## trigonal ordered Sn0.5Ge0.5S0.5Se1.5 [P3m1]
HSE06+D3 results
unit-cell volume: 288.3 Å³
number of atoms in the cell: 12

## orthorhombic Os2BaO6 [Cmmm]
r2SCAN meta-GGA results
unit cell volume (18 atoms): 250.0 Å³
volume per atom: 13.89 Å³

## scheelite-type zirconium silicate
HSE06 hybrid DFT results
conventional cell volume: 234.5 Å³
number of atoms in the cell: 24

## rhombohedral Hg2PbI6 [R3m]
DFT-LDA results
volume of the conventional unit cell (hexagonal axes, Z = 3): 942.2 Å³

## trigonal MoTeSe [P-3m1]
r²SCAN+D4 results
unit cell volume (6 atoms): 139.5 Å³
volume per atom: 23.25 Å³

## α-beryllium chloride
rVV10 results
conventional cell volume (Z = 4): 257.5 Å³
volume per atom: 21.46 Å³

## monoclinic trichloroisocyanuric acid [C2]
r²SCAN+D4 results
unit cell volume (Z = 2): 392.4 Å³

## AlTi2C MAX phase [P6_3/mmc]
r²SCAN+D3 results
volume of the unit cell: 109.0 Å³
number of atoms in the cell: 8